{"formula": "AsS2Sc3", "sg": "P-3m1, No. 164", "xc": "r2SCAN", "mean interband ε2 from 800 to 2500 nm": 4.9}
{"formula": "Ge2HfNb2Zr", "sg": "I4mm, No. 107", "xc": "r2SCAN", "mean interband ε2 from 800 to 2500 nm": 32}
{"formula": "Y2PtAl8", "sg": "P4/mmm", "xc": "r2SCAN", "mean interband ε2 from 800 to 2500 nm": 23}
{"formula": "CaN2Re", "sg": "P4/mmm, No. 123", "xc": "r2SCAN", "mean interband ε2 from 800 to 2500 nm": 8.6}